Calculated properties

Q: What does r2SCANh give for Ag16Al15GaS24Se8 in P1?
A: The unit cell volume is 1409 Å³ and the number of formula units Z is 1.

Q: What does HSE06 give for PtAgCuAl3 in Pmm2?
A: The volume of the conventional unit cell is 103.9 Å³ and the number of atoms in the cell is 6.

Task: estimate the r2SCAN+rVV10 result for Cs2F2I2Yb in I4/mmm.
Answer: unit cell volume (Z = 2) 435.1 Å³

Task: estimate the SevenNet-0 (machine-learned potential) result for LiNi2Sb in Fm-3m.
Answer: unit cell volume 215.9 Å³ and number of atoms in the cell 16

Q: What does HSE06 give for Ga6S7 in P3m1?
A: The conventional cell volume is 304.8 Å³ and the number of atoms in the cell is 13.

Task: estimate the r²SCAN result for O9Sc4Sr3 in R3.
Answer: unit-cell volume (hexagonal axes, Z = 3) 657.1 Å³ and volume per atom 13.69 Å³

Q: What does AM05 give for AsLi2S2Se2Tl in Fmm2?
A: The cell volume is 755.6 Å³ and the number of atoms in the cell is 32.

Q: What does r²SCAN give for Al2Nb in Cmmm?
A: The cell volume V is 193.2 Å³ and the number of formula units Z is 4.

Task: estimate the r²SCAN result for ordered Cd0.5Zn0.5Te in I-42d.
Answer: volume of the unit cell 507.4 Å³ and number of atoms in the cell 16

Q: What does r²SCAN give for Au3Ca3PSb2 in P-6?
A: The cell volume V is 204.4 Å³ and the number of atoms in the cell is 9.

Q: What does HSE06 give for Co3NiV2 in Cmmm?
A: The unit cell volume (Z = 2) is 129.2 Å³.

Task: estimate the r2SCAN+rVV10 result for Al2SbAs in I-42d.
Answer: conventional cell volume 412.2 Å³ and number of atoms in the cell 16